First-principles data

LuTaO4 (Cmc21)
functional: DFT (r2SCAN)
volume of the unit cell (24 atoms): 313.4 Å³

TaRu$_2$Fe (#225)
functional: DFT (PBEsol)
volume of the unit cell: 227.4 Å³
number of atoms in the cell: 16